Calculated properties

crystal  symmetry  system  theory  result
Fe2Al3Si  Fd-3m  -  r2SCAN meta-GGA  calculated band gap 0.0 eV
ScAuGe  No. 187  -  r2SCAN meta-GGA  field gradient Vzz (Ge) 10.3 ×10²¹ V/m²; field gradient's asymmetry (Ge) 0.00; quadrupole coupling size (Ge) 49.0 MHz; highest NQR line (Ge) 8.16 MHz
C19H20O  Cmc21  O vacancy  HSE06 hybrid DFT  transition level above valence band (+1/0) 1.31 eV; transition level below conduction band (+1/0) 3.07 eV; transition level above valence band (0/-1) 4.00 eV; transition level below conduction band (0/-1) 0.38 eV
As2Te3(201)/ZnTe(110) heterojunction  -  -  r2SCAN+rVV10 with HSE06 band edges  valence offset (film less substrate) 0.0497 eV; conduction offset (film less substrate) -1.32 eV
V2RhC  P63/mmc  -  DFT-LDA  calculated band gap 0.0 eV
SnGeTeS3  No. 1  -  HSE06 hybrid DFT  volume 30 Å³/atom
Nb16H  P-4m2  no spin  r2SCAN meta-GGA  energy of formation 0.0 eV/atom
NiSi64  P-43m  (100) surface, ending in 8 Si over 8 Si, 8 Si, 8 Si, 8 Si, 8 Si and NiSi8, from the bulk band edges  r2SCAN meta-GGA  surface electron affinity 4.9 eV